At the r2SCAN meta-GGA level, LiAsSe2 [No. 9] shows a powder SHG coefficient of 166 pm/V, a largest second-harmonic generation d coefficient for all-parallel polarisations of 393 pm/V and a Miller δ of 0.280 pm/V. According to r2SCAN meta-GGA, AlGaZnTe2Se2 [No. 1] has a powder SHG coefficient of 38.0 pm/V, a largest second-harmonic generation d coefficient for all-parallel polarisations of 61.1 pm/V and a Miller δ of 0.155 pm/V. At the r2SCAN meta-GGA level, Sn3BaS4 [No. 6] shows a powder SHG coefficient of 33.0 pm/V, a largest second-harmonic generation d coefficient for all-parallel polarisations of 52.4 pm/V and a Miller δ of 0.049 pm/V. According to r2SCAN meta-GGA, ZrGaSbO6 [No. 102] has a powder SHG coefficient of 0.58 pm/V, a largest second-harmonic generation d coefficient for all-parallel polarisations of 1.39 pm/V and a Miller δ of 0.017 pm/V. According to r2SCAN meta-GGA, CaLiPO4 [No. 159] has a powder SHG coefficient of 0.45 pm/V, a largest second-harmonic generation d coefficient for all-parallel polarisations of 0.66 pm/V and a Miller δ of 0.098 pm/V. According to r2SCAN meta-GGA, ZrMgBa2S5 [No. 36] has a powder SHG coefficient of 2.49 pm/V, a largest second-harmonic generation d coefficient for all-parallel polarisations of 4.50 pm/V and a Miller δ of 0.025 pm/V. At the r2SCAN meta-GGA level, Zn3InAlO6 [R3m] shows a powder SHG coefficient of 1.12 pm/V, a largest second-harmonic generation d coefficient for all-parallel polarisations of 2.51 pm/V and a Miller δ of 0.048 pm/V. According to r2SCAN meta-GGA, Al4BaO7 [No. 62] has a powder SHG coefficient of 0.00 pm/V and a largest second-harmonic generation d coefficient for all-parallel polarisations of 0.00 pm/V. At the r2SCAN meta-GGA level, MgGeN2 [I-42d] shows a powder SHG coefficient of 3.32 pm/V, a largest second-harmonic generation d coefficient for all-parallel polarisations of 4.53 pm/V and a Miller δ of 0.064 pm/V. At the r2SCAN meta-GGA level, Y11Lu5O24 [No. 1] shows a powder SHG coefficient of 0.09 pm/V, a largest second-harmonic generation d coefficient for all-parallel polarisations of 0.14 pm/V and a Miller δ of 0.004 pm/V. According to r2SCAN meta-GGA, AlSe [No. 187] has a powder SHG coefficient of 10.5 pm/V, a largest second-harmonic generation d coefficient for all-parallel polarisations of 15.2 pm/V and a Miller δ of 0.087 pm/V. At the r2SCAN meta-GGA level, Zn7P10 [No. 43] shows a powder SHG coefficient of 5.08 pm/V, a largest second-harmonic generation d coefficient for all-parallel polarisations of 8.81 pm/V and a Miller δ of 0.004 pm/V.